DFT results

crystal; symmetry; theory; result
NiSc3Si3; C2/m, No. 12; r2SCAN; "energy above the convex hull 0.0 meV/atom; crystal binding energy relative to isolated atoms 5.28 eV atom⁻¹; DOS at the Fermi level 0.47 per eV per atom; bare electronic specific heat coefficient γ 7.70 mJ/(mol K²); D_calc 3.95 g/cm³"
Pd3Tl2Se2; R-3m; r2SCAN; "energy above the convex hull 0.0 meV/atom; crystal binding energy relative to isolated atoms 3.47 eV atom⁻¹; DOS at the Fermi level 0.50 per eV per atom; bare electronic specific heat coefficient γ 8.26 mJ/(mol K²); D_calc 9.88 g/cm³; formation energy per atom including spin-orbit coupling -0.381 eV atom⁻¹"